monoclinic C14H12N6O6Zn (P2_1/c) by r2SCAN+rVV10 -> zz component of the Zn electric-field-gradient tensor in its principal axis system -4.96 ×10²¹ V/m², quadrupole asymmetry parameter for zinc 0.50, Zn quadrupolar coupling constant CQ (absolute value) 14.6 MHz, highest-frequency Zn NQR line 4.20 MHz
rhombohedral ScLi2CsI6 (R-3) by r2SCAN+rVV10 -> zz component of the Cs electric-field-gradient tensor in its principal axis system -5.66 ×10²¹ V/m², quadrupole asymmetry parameter for cesium 0.00, Cs quadrupolar coupling constant CQ (absolute value) 0.470 MHz, highest-frequency Cs NQR line 0.101 MHz, zz component of the Li electric-field-gradient tensor in its principal axis system 0.00 ×10²¹ V/m², zz component of the Sc electric-field-gradient tensor in its principal axis system -0.122 ×10²¹ V/m²